Calculated properties

LDA predicts that Zn4Te3O (P-43m) has an energy of mixing from ZnTe and ZnO in the F-43m structure of 203.3 meV/atom.